Calculated properties

| crystal | symmetry | functional | result |
|---|---|---|---|
| Cd4HgSTe4 | R3m, no. 160 | r²SCAN+SOC | conventional cell volume (hexagonal axes) 993.8 Å³; number of atoms in the cell 30 |
| K2Si4O9 | P63/m | PET-OMATPES (a learned potential that was trained on r²SCAN), at its own relaxed structure and not DFT's | unit-cell volume 361.2 Å³; number of formula units Z 2 |
| Zr3As2 | Pnma | DFT-PBEsol | volume of the conventional unit cell (Z = 4) 392.1 Å³ |
| In3GaAsP3 | Pm | DFT-r2SCAN | volume of the unit cell 199.4 Å³; number of atoms in the cell 8 |
| A15 Mo3Ga | Pm-3n, no. 223 | DFT-r2SCAN | cell volume (8 atoms) 120.5 Å³; volume per atom 15.06 Å³ |
| SnS2 | Pna21, no. 33 | DFT-PBEsol | unit cell volume 327.9 Å³; number of atoms in the cell 12 |
| SnSi3C4 | P3m1, no. 156 | DFT-PBEsol | volume of the conventional unit cell 93.36 Å³; number of formula units Z 1 |
| K2Li2GeS4 | C222 | DFT-HSE06 | volume of the conventional unit cell 441.9 Å³; number of atoms in the cell 18 |
| Mn5Ga2Si | I4/mmm, no. 139 | DFT-r2SCAN | unit cell volume (16 atoms) 205.0 Å³ |
| Cs2AlH3 | P-3m1, no. 164 | HSEsol | cell volume 311.0 Å³; number of atoms in the cell 12 |
| La3RuIn | P63/mmc, no. 194 | PET-OMat-S (machine-learned potential) | unit cell volume 306.7 Å³; number of atoms in the cell 10 |
| Na2ZnSiS2Se2 | Fmm2, no. 42 | DFT-HSE06 | cell volume 782.7 Å³; number of formula units Z 4; volume per atom 24.46 Å³ |
| SrAlSiN3 | Cc | r²SCAN+rVV10 | unit cell volume 291.6 Å³; number of formula units Z 4; volume per atom 12.15 Å³ |
| TiCu4Cd | F-43m, no. 216 | r²SCAN-L | cell volume (24 atoms) 332.3 Å³ |
| RaSr2PbTe4 | Pmmm, no. 47 | DFT-r2SCAN | cell volume V 317.8 Å³; number of formula units Z 1; volume per atom 39.73 Å³ |
| YNbAsO | P4/nmm, no. 129 | DFT-r2SCAN | unit-cell volume 141.2 Å³; number of atoms in the cell 8 |
| U3Fe4Ge4 | Immm, no. 71 | DFT-r2SCAN | unit cell volume 388.7 Å³; number of atoms in the cell 22 |
| CaY4 | I4/m, no. 87 | vdW-DF3-opt2 | volume of the conventional unit cell (10 atoms) 323.2 Å³; volume per atom 32.32 Å³ |
| CsAg2MoCl8 | P-1, no. 2 | r²SCAN+U+rVV10 | cell volume (Z = 1) 317.5 Å³ |
| Y3CuO | Cmcm | DFT-r2SCAN | unit cell volume (Z = 4) 407.6 Å³ |
| LiSrP3O9 | P-1, no. 2 | DFT-r2SCAN | volume of the unit cell (28 atoms) 350.0 Å³; volume per atom 12.50 Å³ |
| RbBiO2 | C2/c, no. 15 | PET-OMAD-S (machine-learned potential) | volume of the conventional unit cell 335.7 Å³; number of formula units Z 4; volume per atom 20.98 Å³ |
| Ca2MnO3 | P-3m1 | r²SCAN+U | unit cell volume (Z = 1) 76.56 Å³ |
| HfGeO4 | I41/amd, no. 141 | DFT-PBEsol | unit cell volume 278.0 Å³; number of atoms in the cell 24; volume per atom 11.58 Å³ |
| Cu2ZnTiS4 | Pmn21, no. 31 | DFT-PBEsol | unit cell volume (Z = 2) 295.1 Å³ |
| Ta3InC | Pm-3m, no. 221 | DFT (LDA) | conventional cell volume (Z = 1) 77.83 Å³ |
| L12 Mn3Ge | - | DFT-r2SCAN | conventional cell volume 54.09 Å³; number of atoms in the cell 4 |
| SrAl2SnO6 | I-42m, no. 121 | MACE-MPA-0 (machine-learned potential) | volume of the conventional unit cell 214.8 Å³; number of formula units Z 2 |
| Cu2Sb-type MnAlGe | P4/nmm, no. 129 | DFT-PBEsol | cell volume V (Z = 2) 86.28 Å³ |
| Zn2MoSiN4 | Cm, no. 8 | DFT-r2SCAN | conventional cell volume 497.8 Å³; number of atoms in the cell 48; volume per atom 10.37 Å³ |
| Sc3MgNi2Si4 | Cm | DFT-r2SCAN | unit cell volume (20 atoms) 320.4 Å³ |
| anti-CdI2-type CW2 | - | AM05 | volume of the unit cell (Z = 1) 36.71 Å³ |